Simulation summary

We ran r2SCAN+rVV10 on BiMnSe2Br (space group No. 62) and found that its hole mass (along b) is 1.4 m_e, its hole mass (along c) is 1.7 m_e and its hole mass (along a) is 2.2 m_e.
We ran DFT (r2SCAN) on Na4Sr3P4 (space group No. 71) and found that its hole mass (along b) is 0.30 m_e, its hole mass (along a) is 0.81 m_e and its hole mass (along c) is 2.2 m_e.
We ran DFT (r2SCAN) on SrGaH5 (space group No. 62) and found that its hole mass (along b) is 2.0 m_e, its hole mass (along c) is 11 m_e and its hole mass (along a) is 13 m_e.
We ran r2SCAN+rVV10 on C20H24Cl4N2O4Pd (space group No. 2) and found that its hole mass (at 14° from [111]) is 3.2 m_e, its hole mass (at 17° from [11−1]) is 7.7 m_e and its hole mass (at 20° from [1−10]) is 21 m_e.
We ran DFT (r2SCAN) on Ba2CaZn3F12 (space group No. 166) and found that its hole mass (in the ab plane) is 1.3 m_e.
We ran r2SCAN+rVV10 on Rb2NpCl4F2 (space group No. 12) and found that its hole mass (along b) is 21 m_e and its hole mass (along c) is 29 m_e.
When Sr2PdZrO6 (space group P21/c) is calculated with DFT (r2SCAN), the hole mass (along b) is 3.6 m_e, the hole mass (at 2° from c) is 3.8 m_e and the hole mass (at 2° from the normal to the bc plane) is 4.0 m_e.
We ran r2SCAN+rVV10 on RbAgPb2Br6 (space group R3) and found that its hole mass (in the ab plane) is 1.6 m_e and its hole mass (along c) is 0.68 m_e.
When Rb2WI2Br4 (space group No. 139) is calculated with r2SCAN+U+rVV10, the hole mass (in the ab plane) is 3.2 m_e and the hole mass (along c) is 1.1 m_e.
When ZnP2N4 (space group No. 148) is calculated with DFT (r2SCAN), the hole mass (in the ab plane) is 2.6 m_e and the hole mass (along c) is 2.0 m_e.
When Pb2EuSbO6 (space group No. 148) is calculated with DFT (r2SCAN), the hole mass (in the ab plane) is 2.4 m_e and the hole mass (along c) is 2.5 m_e.
We ran r2SCAN+rVV10 on C8H20AuF6N4P (space group No. 12) and found that its hole mass (along b) is 2.3 m_e and its hole mass (along a) is 8.2 m_e.
When K3GdAs2S8 (space group No. 15) is calculated with r2SCAN+rVV10, the hole mass (at 9° from the normal to the bc plane) is 0.96 m_e, the hole mass (along b) is 1.0 m_e and the hole mass (at 9° from c) is 4.9 m_e.
When C9H14O3 (space group P-1) is calculated with r2SCAN+rVV10, the hole mass (at 5° from [1−10]) is 9.6 m_e and the hole mass (at 4° from [110]) is 26 m_e.
When Ba2AgO2Cl (space group No. 166) is calculated with r2SCAN+rVV10, the hole mass (in the ab plane) is 5.1 m_e and the hole mass (along c) is 19 m_e.
We ran r2SCAN+rVV10 on Cs2ZnPH (space group No. 11) and found that its hole mass (along b) is 1.4 m_e, its hole mass (at 18° from [101]) is 2.4 m_e and its hole mass (along [10−1]) is 4.2 m_e.
We ran r2SCAN+rVV10 on SeF (space group P1) and found that its hole mass (at 19° from a) is 0.84 m_e, its hole mass (at 19° from the normal to the ac plane) is 2.0 m_e and its hole mass (normal to the ab plane) is 12 m_e.
We ran r2SCAN+rVV10 on CsRbPbCl4 (space group No. 107) and found that its hole mass (in the ab plane) is 0.26 m_e.
When Tl2Ag2ThTe4 (space group No. 12) is calculated with r2SCAN+rVV10, the hole mass (along b) is 0.55 m_e, the hole mass (at 17° from [10−1]) is 1.8 m_e and the hole mass (at 20° from [101]) is 3.0 m_e.
When CaNi2RuO6 (space group No. 146) is calculated with r2SCAN+U, the hole mass (in the ab plane) is 11 m_e and the hole mass (along c) is 7.7 m_e.
We ran DFT (r2SCAN) on KAlF4 (space group P21/m) and found that its hole mass (along c) is 3.0 m_e and its hole mass (normal to the bc plane) is 37 m_e.
When BaCrIO6 (space group No. 149) is calculated with DFT (r2SCAN), the hole mass (in the ab plane) is 10 m_e.
When Cs2K2OCl2 (space group I4/mmm) is calculated with r2SCAN+rVV10, the hole mass (in the ab plane) is 1.3 m_e.
When KTl2TiBr6 (space group No. 2) is calculated with r2SCAN+U+rVV10, the hole mass (at 8° from [110]) is 1.6 m_e, the hole mass (at 8° from [1−10]) is 3.1 m_e and the hole mass (at 7° from the normal to the ab plane) is 16 m_e.